DFT results

## BiSI (space group C2/m)
r²SCAN+D3(BJ) results
ρ_calc: 6.452 g/cc
mean NN distance: 2.814 Å
lattice parameter a: 12.67 Å
lattice parameter b: 4.134 Å
c-axis length: 8.891 Å
conventional-cell β: 125.6 degrees
experiment: BiSI (paraelectric phase I, Pnma): density = 6.6 g/cm³

## Ag₂BeSiSe₄ (space group I4̄)
HSE06 results
ρ_calc: 5.277 g/cc
mean NN distance: 2.353 Å
lattice parameter a: 5.902 Å
c-axis length: 10.28 Å
mean Se–neighbor distance (4 nearest neighbors): 2.465 Å